Calculated properties

| Formula | Symmetry | Theory | Result |
|---|---|---|---|
| tetragonal LuCoMnSi2 | #119 | PBEsol | unit cell volume 142.3 Å³; number of atoms in the cell 10; volume per atom 14.23 Å³ |
| HfNi5 | Cmmm | MACE-MPA-0 (machine-learned potential) | unit cell volume (12 atoms) 147.5 Å³ |
| HfMo2O8 | P213 | r2SCAN | unit cell volume (44 atoms) 767.8 Å³ |
| orthorhombic Na2PdSe2 | #63 | r2SCAN | unit cell volume (20 atoms) 462.2 Å³ |